Calculated properties

Compound & Space group & System & Functional & Remark & Result \\
\hline
Sr2Ca2Pd3 & C2/m & - & r2SCAN & - & R at λ = 450 nm 39 %; R at λ = 550 nm 47 %; R at λ = 633 nm 55 %; R at λ = 650 nm 56 % \\
Ho$_{2}$Mn$_{2}$Fe$_{2}$Si$_{2}$CN & C2/m & double counting: fixed, kelvin: 600 & PBEsol+DMFT at 600 K with a fixed double counting & 4f levels left out & minimum of the magnetic-ion character at the VBM and at the CBM (DMFT, 0 if gapless or if the gap is set by a wide band) 0.00 % \\
Y2WO4(TeO3)2 & C2/c & - & r2SCAN & - & occupation n_4d per Y atom 1.1; VBM-referenced center of mass of the occupied Y 4d partial DOS -3.29 eV; occupation n_5d per W atom 3.1; VBM-referenced center of mass of the occupied W 5d partial DOS -4.32 eV; occupation n_5s per Te atom 1.4; VBM-referenced center of mass of the occupied Te 5s partial DOS -7.94 eV \\
intermetallic La$_{2}$Rh$_{4}$AgSn$_{3}$ & P-4m2 & - & r2SCAN & - & bare plasma frequency ω$_{pl}$ 3.39 eV; v$_{F}$,rms 4.40 ×10⁵ m/s; ρ·λ 19.8 ×10⁻¹⁶ Ω m²; lowest Drude plasma frequency 2.66 eV; maximum plasma frequency 3.71 eV; ρ$_{0λ}$ along the best axis 16.4 ×10⁻¹⁶ Ω m² \\
intermetallic NbCr$_{7}$ & I4/mmm & - & PBEsol & - & bulk modulus K 260 GPa \\
In4Ga2Te3Se3 & Cm & sheet, 1 layer & HSE06+D3 & - & cleaving energy 0.18 J m-2 \\
cadmium mercury zinc sulfide CdHg$_{4}$Zn$_{3}$S$_{8}$ & P3m1 & Mg at the Zn position (site 3 of 3), 1 out of 9 & PBEsol & - & substitution energy -1.37 eV \\
K2PbSeTe & P21/m & (010) surface, 11.3 Å film & TASK & - & surface ionization potential 4.00 eV \\
copper titanium sulfide Cu$_{2}$TiS$_{3}$ & C2/m & - & r2SCAN & - & bulk modulus K 66 GPa \\
K$_{5}$CuPoO$_{2}$ & P4/mmm & at 300 kelvin & r²SCAN+rVV10 & - & median mean free path Λ of thermal energy carriers 12 nm; median speed of heat-carrying phonons 1.6 km/s; median heat-carrier lifetime 8.3 ps \\
tungstenite (tungsten disulphide) & P6$_{3}$/mmc & C at the S position complexed with Mo at the W position & HSE06 & shallow levels aren't counted & most positive stable charge state 0 e; lowest stable charge state -2 e \\
rhombohedral Bi$_{3}$Se$_{4}$ (0001)/fcc Cu (100) stack, lattice match 4 & - & - & r²SCAN+rVV10 & - & work of interfacial separation 1.57 J m-2; shortest interfacial contact distance 2.38 angstrom; contact potential V$_{c}$ -0.224 eV \\
LuCoGa5 & P4/mmm & +0.8% uniaxial strain along [110] & r2SCAN & - & mean transverse normal strain -0.209 % \\
calcium copper zinc phosphide Ca$_{3}$Cu$_{2}$Zn$_{2}$P$_{4}$ & P-3m1 & - & HSE06 & - & theoretical electronic band gap 0.65 eV \\
melt-quenched amorphous Si$_{0.42}$Al$_{0.23}$Zr$_{0.23}$Sr$_{0.12}$O$_{x}$N$_{y}$ (N/(N+O) = 0.44) & - & - & r²SCAN+rVV10 & a learned potential made the glass & mass per unit volume 3.76 g cm⁻³ \\
lanthanum copper oxysulfide & P4/nmm & Zr at the La position & r²SCAN with HSE06 band edges & - & (+1/0) charge transition level above the VBM 1.60 eV; donor ionization energy (+1/0) 1.29 eV; acceptor ionization energy (0/-1) 1.99 eV; (0/-1) charge transition level below the CBM 0.90 eV \\
Ag2AlGaO4 & R-3m & - & HSE12s & - & theoretical electronic band gap 2.69 eV \\
Sr$_{2}$(CN$_{2}$)Cl$_{2}$ & C2/m & O at the Cl position & HSE06 & - & (+1/0) charge transition level above the VBM 0.68 eV; donor ionization energy (+1/0) 4.78 eV; acceptor ionization energy (0/-1) 1.40 eV; (0/-1) charge transition level below the CBM 4.06 eV \\
RhPt2Cu & R-3m & - & HSE06 & - & theoretical electronic band gap 0.00 eV \\
Sc$_{4}$Sb$_{3}$S & Cmmm & - & r2SCAN & - & density of states within about 0.2 eV of the Fermi energy 0.311 states/eV per atom \\
Dy3NiSi2 & Pnma & - & PBEsol+DMFT at 600 K with a fixed double counting & 4f levels left out & minimum of the magnetic-ion character at the VBM and at the CBM (DMFT, 0 if gapless or if the gap is set by a wide band) 0.00 % \\
PTFE & Pnma & - & r²SCAN+rVV10 & - & heat of formation -1.51 eV/atom \\
BaSr3Ti4O12 & I4mm & Ti 2p core level, reference: titanium, in space group 194 & r2SCAN & - & VBM-referenced binding energy (BE) 455.46 eV; core-level shift (CLS) 1.66 eV; core-level shift in the initial-state approximation -0.11 eV; screening contribution to the core-level shift 1.78 eV \\
Ti2N2Se & P-3m1 & on the lattice of Ti2N2S & HSE06 & - & bulk modulus K 222 GPa \\